VMoS3Se in Cm by r2SCAN+D3(BJ) → unit cell volume (12 atoms) 217.9 Å³, volume per atom 18.16 Å³
Zr2Ir3In2 in R-3m by r2SCAN+SOC → volume of the conventional unit cell (hexagonal axes, Z = 3) 400.9 Å³
MgHg2S3 in P3m1 by hybrid DFT (HSE06) → unit-cell volume 298.6 Å³, number of atoms in the cell 12
Ge5SnSiC in Cm by DFT (r2SCAN) → cell volume 329.2 Å³, number of atoms in the cell 16
Pb5SiC2 in P3m1 by DFT (PBEsol) → unit cell volume (Z = 1) 181.0 Å³, volume per atom 22.63 Å³
SnPbSi2Ge4 in Pm by DFT (PBE) → volume of the conventional unit cell 420.9 Å³, number of formula units Z 2
CHf3O8 in R3m by MACE-MPA-0 (machine-learned potential) → cell volume (hexagonal axes) 852.9 Å³, number of atoms in the cell 36
U4B3C5 in Pmm2 by PET-MAD-S 1.6 (machine-learned potential) → unit cell volume 136.4 Å³, number of formula units Z 1
rock-salt CrN in Fm-3m by DFT (PBEsol) (remark: not the ground state) → unit-cell volume (8 atoms) 66.58 Å³, volume per atom 8.322 Å³
ZrSe in P4/nmm by GFN1-xTB (tight binding) (remark: doubtful: it relaxed to a cell whose proportions differ from the given one's by over 8%) → unit cell volume 89.34 Å³, number of formula units Z 2
Ti3VRu4 in Pmmm by DFT (r2SCAN) → unit cell volume 113.3 Å³, number of formula units Z 1, volume per atom 14.16 Å³
TaCoAl5 in P4/mmm by DFT (PBEsol) → volume of the conventional unit cell (7 atoms) 105.7 Å³
SrCoRuSi2 in I-4m2 by DFT (r2SCAN) → cell volume V 174.6 Å³, number of atoms in the cell 10
Ti2N2O in Cmc21 by DFT (PBE) → unit cell volume (Z = 4) 333.9 Å³
NiTiF6 in P-31c by r2SCAN+U → unit-cell volume 191.4 Å³, number of atoms in the cell 16, volume per atom 11.96 Å³
Sr2CoTaO6 in Cm by DFT (r2SCAN) → unit cell volume 496.8 Å³, number of formula units Z 4, volume per atom 12.42 Å³
BaZrSi3O9 in P-6c2 by DFT (r2SCAN) → conventional cell volume 401.0 Å³, number of atoms in the cell 28
TiNbTa4Ni2Al16 in Fmm2 by SevenNet-0 (machine-learned potential) → cell volume V (96 atoms) 1496 Å³
W4GeSi7 in P4mm by r2SCAN+SOC → conventional cell volume 163.3 Å³, number of formula units Z 1
In5N2P3 in R3m by DFT (PBEsol) → unit-cell volume (hexagonal axes) 635.5 Å³, number of formula units Z 3
ScZrGe2As2 in P4mm by DFT (PBEsol) → cell volume (Z = 1) 111.1 Å³, volume per atom 18.52 Å³
Sr4In3Ge in Pmm2 by DFT (r2SCAN) → cell volume V 274.2 Å³, number of formula units Z 1, volume per atom 34.27 Å³
VNi14Zn in P4/mmm by DFT (r2SCAN) → volume of the unit cell 171.8 Å³, number of atoms in the cell 16
Cu2AlSe3 in Imm2 by r2SCAN+rVV10 → cell volume (Z = 2) 251.4 Å³
LiLa2AgO2S2 in P-4m2 by DFT (r2SCAN) → unit cell volume 146.1 Å³, number of formula units Z 1, volume per atom 18.26 Å³
Zn2Pb2Bi3As in C2 by DFT (LDA) → unit-cell volume (Z = 2) 501.6 Å³
Sr2Zr2Sb3Cl3 in Amm2 by PET-OMAD-S (machine-learned potential) → unit cell volume 588.8 Å³, number of atoms in the cell 20
thallium antimony telluride in R-3m by r2SCANh → conventional cell volume (hexagonal axes, 12 atoms) 409.1 Å³, volume per atom 34.09 Å³
ScInAlN3 in P3m1 by DFT (PBEsol) → cell volume V 64.25 Å³, number of atoms in the cell 6, volume per atom 10.71 Å³
Ta2CSe2 in R-3m by optB86b-vdW → cell volume (hexagonal axes, 15 atoms) 259.5 Å³
LiZrTeSe in P3m1 by hybrid DFT (HSE06) → volume of the conventional unit cell 88.84 Å³, number of formula units Z 1
silica in Ama2 by DFT (r2SCAN) → cell volume 362.9 Å³, number of atoms in the cell 24